First-principles data

## La₄O₄TeSe [P4/mmm], temperature: 300
Boltzmann equation in PBEsol results
directionally averaged lattice thermal conductivity κl at 300 K from the phonon BTE with PBEsol force constants: 6.34 W/mK

## KZnP [P6₃/mmc], temperature: 300
Boltzmann equation in PBEsol results
directionally averaged lattice thermal conductivity κl at 300 K from the phonon BTE with PBEsol force constants: 5.41 W/mK

## SrTa2S4 [Imm2], temperature: 300
Boltzmann equation in PBEsol results
directionally averaged lattice thermal conductivity κl at 300 K from the phonon BTE with PBEsol force constants: 8.16 W/mK